At the r2SCAN level, SiC in Cmc21 shows a conventional cell volume (24 atoms) of 247.8 Å³.

According to PBE, ZrNb5C6 in C2/m has a unit cell volume of 276.5 Å³ and a number of formula units Z of 2.

According to r2SCAN, BaCaGe in Pnma has a volume of the unit cell (12 atoms) of 400.0 Å³.

According to TM, Mg3HfTi2Ir3Ga3 in Imm2 has a cell volume (Z = 2) of 364.0 Å³.

According to SCAN+rVV10, HfZrS2Se2 in P1 has a conventional cell volume of 143.5 Å³ and a number of atoms in the cell of 6.

At the r2SCAN level, PbSnS2 in R3m shows a unit cell volume (hexagonal axes, 12 atoms) of 310.8 Å³ and a volume per atom of 25.90 Å³.

At the HSE06 level, Cu3PoS3Cl in R3m shows a unit cell volume (hexagonal axes) of 503.8 Å³ and a number of formula units Z of 3.

According to PBEsol, BaSrZr2O6 in P4/mmm (remark: doubtful) has a unit-cell volume of 143.1 Å³ and a number of atoms in the cell of 10.

At the PBEsol level, InAl4As4Sb in R3m shows a conventional cell volume (hexagonal axes) of 751.5 Å³ and a number of formula units Z of 3.

According to r2SCAN+D3, (NS2Cl4)2(SO4) in P1 has a unit cell volume of 412.9 Å³ and a number of atoms in the cell of 19.

At the r2SCAN level, TiBi in P63/mmc shows a volume of the unit cell of 95.88 Å³ and a number of formula units Z of 2.

According to PBEsol, Li2MgI4 in Cmmm has a unit cell volume (Z = 2) of 411.3 Å³ and a volume per atom of 29.38 Å³.

At the r2SCAN+rVV10 level, Cs3H2I in P-3m1 shows a unit cell volume of 232.4 Å³, a number of atoms in the cell of 6 and a volume per atom of 38.73 Å³.

At the r2SCAN level, Ca2AgSbO6 in P21/c shows a unit cell volume (20 atoms) of 262.0 Å³.

At the MACE-MPA-0+D3(BJ) (machine-learned potential) level, MgZn3O4 in Pm-3m shows a unit-cell volume (8 atoms) of 78.67 Å³.

According to r2SCAN, La6Co13Sb in I4/mcm has a cell volume (Z = 4) of 1516 Å³ and a volume per atom of 18.95 Å³.

At the r2SCAN level, ScCoPdIn in F-43m shows a unit cell volume (Z = 4) of 264.6 Å³.

According to PBEsol, HfPt in Pmma has a unit-cell volume of 70.77 Å³, a number of formula units Z of 2 and a volume per atom of 17.69 Å³.

According to PBEsol, Co6SiGe2 in P-62m has a unit-cell volume (9 atoms) of 99.06 Å³.

According to LDA, InGa2N3 in P3m1 has a volume of the conventional unit cell (Z = 1) of 73.97 Å³ and a volume per atom of 12.33 Å³.

According to r2SCAN+rVV10, GaPoI in Pnnm has a conventional cell volume of 428.4 Å³, a number of atoms in the cell of 12 and a volume per atom of 35.70 Å³.

According to PET-OMAD-S (machine-learned potential), AuCd3 in Pm-3m has a unit-cell volume of 76.23 Å³, a number of atoms in the cell of 4 and a volume per atom of 19.06 Å³.

At the r2SCAN+D4 level, HgBrCl in Cmc21 shows a cell volume (12 atoms) of 368.4 Å³.

According to r2SCAN, CaAg4Al2 in I4/mmm has a unit-cell volume of 259.3 Å³ and a number of atoms in the cell of 14.

At the r2SCAN level, Ti2TaWN2 in P4mm shows a cell volume (6 atoms) of 73.62 Å³ and a volume per atom of 12.27 Å³.

According to r2SCAN, Ag2Au3Zn2 in Immm has a unit cell volume (Z = 2) of 233.8 Å³.

At the PBE level, Y2ScAlO6 in P21/c shows a unit cell volume (Z = 2) of 229.0 Å³ and a volume per atom of 11.45 Å³.

According to r2SCAN+rVV10, Rb2AgTaTe4 in Fddd has a unit-cell volume of 2399 Å³, a number of formula units Z of 8 and a volume per atom of 37.49 Å³.

At the BEEF-vdW level, VWGe4 in C2/m shows a conventional cell volume (Z = 2) of 182.0 Å³.

According to HSE06, FeIrSi8 in Cmmm has a unit cell volume (20 atoms) of 297.1 Å³.

According to r2SCAN, AuCrTe4 in P2/m has a unit-cell volume of 172.3 Å³, a number of atoms in the cell of 6 and a volume per atom of 28.71 Å³.

According to rMS-RPBEl, LiTiNO in P-6m2 has a unit-cell volume of 41.04 Å³ and a number of formula units Z of 1.